r2SCAN+rVV10 run on C10H12O2 in P-1 finished: energy above hull = 311 meV/atom, cohesive energy = 4.68 eV/atom, density = 1.25 g/cm³
r2SCAN+rVV10 run on SrGa2Se4 in Cccm finished: energy above hull = 5 meV/atom, cohesive energy = 3.92 eV/atom, density = 4.85 g/cm³
r2SCAN+rVV10 run on monoclinic UAt4 in C2/m finished: energy above hull = 0.0 meV/atom, density = 7.69 g/cm³, formation energy with spin-orbit coupling = -0.673 eV/atom
r2SCAN+rVV10 run on PtSeS in R-3m finished: energy above hull = 18 meV/atom, cohesive energy = 4.39 eV/atom, density = 8.32 g/cm³, formation energy with spin-orbit coupling = -0.423 eV/atom
r2SCAN+rVV10 run on triclinic CsGdCl4 in P-1 finished: energy above hull = 13 meV/atom, cohesive energy = 4.33 eV/atom, density = 3.97 g/cm³
r2SCAN+U run on monoclinic AgCoF4 in C2/m finished: energy above hull = 29 meV/atom, density = 4.96 g/cm³
DFT-r2SCAN run on tetragonal Fr3RhF7 in P4/mbm finished: energy above hull = 0.0 meV/atom, density = 6.34 g/cm³, formation energy with spin-orbit coupling = -2.502 eV/atom
r2SCAN+U run on trigonal AcCr(PO4)2 in P-3 finished: energy above hull = 0.0 meV/atom, density = 5.25 g/cm³, formation energy with spin-orbit coupling = -2.949 eV/atom
r2SCAN+rVV10 run on triclinic C10H12N2NiO6S2 in P-1 finished: energy above hull = 250 meV/atom, cohesive energy = 4.73 eV/atom, density = 2.04 g/cm³
DFT-r2SCAN run on tetragonal K2InGaO4 in I-4 finished: energy above hull = 58 meV/atom, cohesive energy = 4.16 eV/atom, density = 4.12 g/cm³
DFT-r2SCAN run on monoclinic Ca3Ce2TiAs6 in C2/m finished: energy above hull = 39 meV/atom, cohesive energy = 4.38 eV/atom, density = 5.00 g/cm³
DFT-r2SCAN run on rhombohedral Sr2AlRuO6 in R-3m finished: energy above hull = 55 meV/atom, cohesive energy = 5.61 eV/atom, density = 5.51 g/cm³